formula & space group & case & theory & remark & result & experiment \\
\hline
tetragonal ScRhAu$_{2}$ & P4/mmm & uniaxial strain ∥ [110]: -3% & PBEsol+DMFT & - & electronic heat capacity coefficient γ 1.100 mJ/(mol K²) & - \\
monoclinic Y$_{6}$Ru$_{8}$BiSb & P2/m & - & PBEsol+DMFT & - & electronic heat capacity coefficient γ 22.03 mJ/(mol K²) & - \\
Pd6InSb & P-6m2 & - & PBEsol+DMFT & - & electronic heat capacity coefficient γ 7.016 mJ/(mol K²) & - \\
orthorhombic Cu$_{2}$SnS$_{3}$ & Fdd2 & - & DFT (r2SCAN) & - & energy above hull 21 meV/atom; cohesive energy 3.74 eV/atom; states at Fermi level 0.009 per eV per atom; unenhanced Sommerfeld coefficient 0.12 mJ/(mol K²); density 4.74 g/cm³; formation energy with spin-orbit coupling -0.417 eV/atom & Cu2SnS3 (cubic, F-43m): density = 4.69 g/cm³ (X-ray density from lattice parameters); Cu2SnS3 (phase not stated): formation enthalpy = -263.79 kJ/mol (298 K, from measured reaction enthalpy plus reference data) \\
orthorhombic BaInGa$_{2}$Sn & Imm2 & - & DFT (r2SCAN) & - & energy above hull 37 meV/atom; cohesive energy 3.13 eV/atom; states at Fermi level 0.23 per eV per atom; unenhanced Sommerfeld coefficient 2.65 mJ/(mol K²); density 6.29 g/cm³; formation energy with spin-orbit coupling -0.452 eV/atom & - \\
HNiS2 & Pmn21 & on the lattice of HRhS2 & PBEsol+DMFT & - & electronic heat capacity coefficient γ 4.800 mJ/(mol K²) & - \\
tetragonal Ti$_{2}$VIr & P4/mmm & - & DFT (r2SCAN) & - & energy above hull 80 meV/atom; cohesive energy 5.88 eV/atom; states at Fermi level 0.68 per eV per atom; unenhanced Sommerfeld coefficient 6.36 mJ/(mol K²); density 9.36 g/cm³; formation energy with spin-orbit coupling -0.584 eV/atom & - \\
MnSnS3 & Pnma & - & r²SCAN+rVV10 & - & vibrational entropy (50 K) 20.0 J/(mol K); vibrational entropy (100 K) 53.0 J/(mol K); vibrational entropy (200 K) 113.0 J/(mol K); vibrational entropy (298 K) 156.5 J/(mol K); vibrational entropy (600 K) 239.5 J/(mol K); vibrational entropy (1000 K) 302.5 J/(mol K) & - \\
Sc2Mn2Ga2C & C2/m & - & PBEsol+DMFT & - & electronic heat capacity coefficient γ 15.386 mJ/(mol K²) & - \\
HfRhP & P21/m & - & DFT (r2SCAN) & - & energy above hull 16 meV/atom; cohesive energy 6.37 eV/atom; states at Fermi level 0.25 per eV per atom; unenhanced Sommerfeld coefficient 1.77 mJ/(mol K²); density 11.54 g/cm³; formation energy with spin-orbit coupling -1.300 eV/atom & - \\
a-Si$_{0.7}$Mg$_{0.3}$O$_{0.52}$N$_{0.78}$ & - & - & r²SCAN+rVV10 & a learned potential made the glass & vibrational entropy at 300 K 1.49 k_B per atom; zero-point energy 101 meV/atom & - \\
orthorhombic V$_{2}$RuPt & Cmmm & - & DFT (r2SCAN) & - & energy above hull 41 meV/atom; cohesive energy 5.79 eV/atom; states at Fermi level 0.57 per eV per atom; unenhanced Sommerfeld coefficient 5.40 mJ/(mol K²); density 11.98 g/cm³; formation energy with spin-orbit coupling -0.465 eV/atom & - \\